First-principles data

[r²SCAN] orthorhombic MnPt6Zn5 in Cmmm: elastic stiffness C44 = 86.1 GPa, elastic stiffness C55 = 87.5 GPa, elastic stiffness C66 = 109 GPa